Calculated properties

ordered Li₂Se₀.₅S₀.₅ (#123); r2SCAN; energy above the convex hull 7 meV atom⁻¹; atomisation energy per atom 3.43 eV per atom; theoretical density 2.32 g/cm³
RaSc₂Si₃O₁₀ (#11); r2SCAN; energy above the convex hull 0.0 meV atom⁻¹; atomisation energy per atom 6.62 eV per atom; theoretical density 4.60 g/cm³; SOC-corrected formation energy -3.372 eV per atom
CsTlHg2Se4 (I222); r2SCAN+rVV10; energy above the convex hull 15 meV atom⁻¹; atomisation energy per atom 2.46 eV per atom; theoretical density 6.55 g/cm³; SOC-corrected formation energy -0.539 eV per atom
CsSbP₂S₇ (#5); r2SCAN+rVV10; energy above the convex hull 4 meV atom⁻¹; atomisation energy per atom 3.48 eV per atom; theoretical density 3.07 g/cm³; SOC-corrected formation energy -0.553 eV per atom
C₁₄H₈N₂O₈ (#2); r2SCAN+rVV10; energy above the convex hull 184 meV atom⁻¹; atomisation energy per atom 5.48 eV per atom; theoretical density 1.78 g/cm³
chalcopyrite ZnSnSb₂; r2SCAN+rVV10; energy above the convex hull 0.0 meV atom⁻¹; atomisation energy per atom 2.77 eV per atom; theoretical density 5.72 g/cm³; SOC-corrected formation energy -0.082 eV per atom [experiment: density 5.752 g/cm³ (chalcopyrite, X-ray)]
BiMnSbO₆ (#163); r2SCAN+U; energy above the convex hull 0.0 meV atom⁻¹; theoretical density 7.02 g/cm³; SOC-corrected formation energy -1.630 eV per atom
KEu₂I₅ (#14); r2SCAN+rVV10; energy above the convex hull 0.0 meV atom⁻¹; atomisation energy per atom 3.45 eV per atom; theoretical density 5.28 g/cm³; SOC-corrected formation energy -1.808 eV per atom
CsKMoSe4 (P21/m); r2SCAN+rVV10; energy above the convex hull 2 meV atom⁻¹; atomisation energy per atom 3.64 eV per atom; theoretical density 4.17 g/cm³
RbAgHfSeS2 (P21/m); r2SCAN+rVV10; energy above the convex hull 0.0 meV atom⁻¹; atomisation energy per atom 4.60 eV per atom; theoretical density 5.82 g/cm³; SOC-corrected formation energy -1.343 eV per atom
Sr₂Mn₃(HPO₄)₂(PO₄)₂ (#14); r2SCAN+U; energy above the convex hull 0.0 meV atom⁻¹; theoretical density 3.68 g/cm³
TlInP2S7 (C2); r2SCAN+rVV10; energy above the convex hull 2 meV atom⁻¹; atomisation energy per atom 3.52 eV per atom; theoretical density 3.76 g/cm³; SOC-corrected formation energy -0.441 eV per atom
NiAu₂AlO₆ (#15); r2SCAN+U; energy above the convex hull 133 meV atom⁻¹; theoretical density 8.68 g/cm³; SOC-corrected formation energy -1.103 eV per atom
Ba₄PdRe₂O₁₂ (#12); r2SCAN; energy above the convex hull 0.0 meV atom⁻¹; atomisation energy per atom 5.59 eV per atom; theoretical density 7.38 g/cm³; SOC-corrected formation energy -2.355 eV per atom
Cs₃MnZr₇Cl₂₀ (#167); r2SCAN+rVV10; energy above the convex hull 3 meV atom⁻¹; atomisation energy per atom 4.52 eV per atom; theoretical density 3.61 g/cm³
Li3Mo(PO4)2 (C2/m); r2SCAN+U; energy above the convex hull 11 meV atom⁻¹; theoretical density 3.61 g/cm³